KTP-type thallium titanyl phosphate by DFT (LDA) -> volume of the unit cell (Z = 8) 855.0 Å³
ReS3SeSn (space group P3m1) by PBE+D3(BJ) -> volume of the unit cell (12 atoms) 243.0 Å³
Bi2F5K3O2 (space group I4/mmm) by DFT-r2SCAN -> volume of the unit cell 403.0 Å³, number of atoms in the cell 24
HfSn2GeO8 (space group P2/m) by MACE-MPA-0 (machine-learned potential) -> volume of the unit cell (12 atoms) 142.8 Å³, volume per atom 11.90 Å³
ordered Si0.5Ge0.5 (space group P-3m1) by MACE-MPA-0 (machine-learned potential) -> volume of the unit cell 174.4 Å³, number of atoms in the cell 8
CdPbSSe (space group Cm) by DFT-PBEsol -> volume of the unit cell 381.5 Å³, number of formula units Z 4, volume per atom 23.84 Å³
Ac3N4Np (space group Pmn2_1) by DFT-r2SCAN -> volume of the unit cell (Z = 2) 371.8 Å³
Ge6MoV2 (space group C222) by DFT-r2SCAN -> volume of the unit cell (18 atoms) 265.1 Å³
scheelite-type barium tungstate by DFT (LDA) -> volume of the unit cell (Z = 4) 378.9 Å³
Se6Sn2Zr (space group C2/m) by rVV10 -> volume of the unit cell 484.2 Å³, number of atoms in the cell 18
Cl6CoK2 (space group I4/mmm) by r²SCAN+U+rVV10 -> volume of the unit cell (Z = 2) 427.5 Å³, volume per atom 23.75 Å³
BiBr2Cl (space group C2/m) by HSE06+D3 -> volume of the unit cell (16 atoms) 529.8 Å³